DFT results

| compound | space group | case | theory | remark | result |
|---|---|---|---|---|---|
| Y6Sn2SbTe3 | C2/m | - | r2SCAN+rVV10 | - | B$_{0}$ 61 GPa |
| tetragonal CuFPPu | P4/nmm | - | DFT-r2SCAN | - | unsigned on-site spin magnetic moment (Pu, w/ SOC) 4.40 Bohr magnetons; net spin magnetisation including spin-orbit coupling 4.85 μB per formula unit |
| W4Se5Te3 | P3m1 | -1% biaxial strain in the (0001) plane | DFT (LDA) | - | elastic strain energy 2.950 meV per atom; average in-plane stress (tensile positive) -2.244 GPa |
| VSbS2 | C2/c | - | DFT-r2SCAN | - | formation energy -0.76 eV/atom |
| orthorhombic As$_{5}$STh$_{3}$ | Pmmn | (001)-oriented surface | DFT-r2SCAN | on (001), O next to Th, H to As and Th | activation barrier E$_{a}$ for H$_{2}$O(ads) dissociation calculated with the r2SCAN functional 0.72 eV; E$_{TS}$ for H$_{2}$O dissociation in r2SCAN -0.15 eV |
| WAlO4 | Cmmm | -3% uniaxial strain along [001] | DFT-PBEsol | - | average DOS within approximately ±0.2 eV of the Fermi level 0.203 states/eV per atom; elastic strain energy 11.49 meV per atom; stress along the uniaxial loading direction (positive for tension) -12.81 GPa |
| YZnGe | P63/mmc | electrons | r2SCAN + spin-orbit coupling | The undoped crystal's own electrons and holes change the coefficient by 10 μV/K or more up to 10²¹ per cm³ at 300 K, up to 10²¹ at 600 K and up to 10²¹ at 900 K, and the second set's often at heavier doping and lower temperature too. Those values hang on the overlap, and on giving electrons and holes the same relaxation time. r2SCAN can close a real gap. HSE06 gives these bands no gap | absolute Seebeck coefficient S(T = 600 K) at doping level N = 1e+18 cm⁻³ -13 μV/K; absolute Seebeck coefficient S(T = 600 K) at doping level N = 1e+19 cm⁻³ -13 μV/K; absolute Seebeck coefficient S(T = 600 K) at doping level N = 1e+20 cm⁻³ -13 μV/K; absolute Seebeck coefficient S(T = 600 K) at doping level N = 1e+21 cm⁻³ -10 μV/K |
| cubic Ba$_{2}$NbO$_{6}$Ti | Fm$\bar{3}$m | - | r2SCAN+U | - | formation energy -3.32 eV/atom |
| Co2P3O10 | P21/m | - | r2SCAN+U | - | energy above the convex hull 27 meV per atom; mass density 3.59 g/cm3 |
| bixbyite indium sesquioxide | Ia$\bar{3}$ | C substitutional on O neighboring a W substitutional on In ($\mathrm{C_{O}}$–$\mathrm{W_{In}}$) | DFT-HSE06 | C_O–W_In(+5) has rearranged away from the named sites; the host may rearrange around C_O–W_In(+5); C_O–W_In(+5) may not be converged; a level of C_O–W_In may be missing | metastable E(5+/4+) - E$_{VBM}$ 1.40 eV; metastable E$_{CBM}$ - E(5+/4+) 1.21 eV |
| trigonal neodymium oxyselenide | P$\bar{3}$m1 | - | r2SCAN shifted to the HSE06 gap | - | refractive index perpendicular to the c axis at 589 nm 2.32; c-axis refractive index at 589 nm 2.36 |
| rhombohedral carbon diselenide | R$\bar{3}$c | - | r2SCAN+rVV10 | - | hole effective mass (harmonic mean over directions) 1.915 m₀ |
| monoclinic CuMgNaS$_{2}$ | P2/c | - | DFT-r2SCAN | - | average electron effective mass 0.61 m₀ |
| hexagonal AgCd$_{3}$F$_{20}$Hf$_{3}$ | P6$_{3}$/m | - | DFT-r2SCAN | - | effective hole mass along the crystallographic c axis 0.21 m₀ |
| tetragonal BiLa$_{5}$Te$_{4}$ | I4/mmm | - | PBEsol + spin-orbit coupling | - | λ$_{e}$-ph 0.32; Σλ_ν/λ for the three lowest phonon branches (ν = 1–3) 13 %; superconducting critical temperature T$_{c}$ 0.00 K; superconducting Tc from anisotropic theory 0.00 K; γ (with electron-phonon mass enhancement) 18 mJ/(K² mol of formula units); sum of the spin-up and spin-down DOS at the Fermi energy 0.59 per eV per atom |
| Au2Al2Sn | I4/mmm | - | DFT-r2SCAN | - | 5d-projected local density of states at the Fermi level per eV per gold atom 0.098; 3p-projected local density of states at the Fermi level per eV per aluminum atom 0.34; 5s-projected local density of states at the Fermi level per eV per tin atom 0.066; 5p-projected local density of states at the Fermi level per eV per tin atom 0.47 |
| orthorhombic Pd$_{5}$Sn$_{3}$ | Cmmm | - | DFT-r2SCAN | - | unscreened plasma energy of the conduction electrons 5.59 eV; smallest principal Drude plasma energy ħω_p 4.86 eV; lowest plasmon frequency 12.88 eV; plasmonic figure of merit −ε′/ε″ at 633 nm 0.31; α$_{s}$ (opaque sample) 38 %; visible light transmittance of a 10 nm film 31 % |
| orthorhombic Al$_{3}$Ti$_{2}$Zn | Cmmm | - | PET-OMat-S (machine-learned potential) | - | lowest ω$_{opt}$(Γ) (< 0 if imaginary) 147.4 1/cm |
| Pb$_{0.5}$Mn$_{0.5}$Se | Fm$\bar{3}$m | random solid solution | r2SCAN+rVV10 | - | average sphere-integrated spin moment magnitude per Mn atom 4.38 Bohr magnetons |
| LaPdIn6 | P4/mmm | - | DFT-r2SCAN | - | hyperbolic spectral bandwidth Δ(ħω) 0.00 eV; average imaginary part of the interband relative permittivity (800–2500 nm) 38 |
| ScB$_{12}$(110) [Fm$\bar{3}$m]/Rb$_{2}$SnCl$_{6}$(110) [Fm$\bar{3}$m] interface | - | - | r2SCAN+rVV10 | - | minimum interfacial distance 1.82 Å; interfacial dipole energy 0.56 eV |
| tetragonal Fe$_{5}$VZr$_{4}$ | P4/mmm | - | DFT-r2SCAN | - | volume dependence of the magnetic moment, ∂ln m/∂ln V 2.19; modulus of hydrostatic compression 116 GPa |
| rhombohedral Au$_{12}$Cu$_{6}$Pd | R$\bar{3}$ | - | DFT-r2SCAN | - | g(E$_{F}$) 0.29 per eV per atom |
| rhombohedral As$_{2}$BeCs$_{4}$ | R$\bar{3}$m | - | DFT-PBEsol | - | average electron effective mass 0.29 m₀ |